Calculated properties

1. double perovskite strontium aluminum tantalate (space group No. 225), pressurized to 8 GPa: HSE06+BSE lowest direct exciton binding energy 0.690 eV, 589 nm refractive index with excitonic contributions included 2.122
2. H6LiLuRu (space group No. 216): HSE06+BSE (remark: doubtful) lowest direct exciton binding energy 0.634 eV, 589 nm refractive index with excitonic contributions included 2.432